Simulation summary

C3Nb3Y (No. 164); r²SCAN; unit cell volume (Z = 2) 192.6 Å³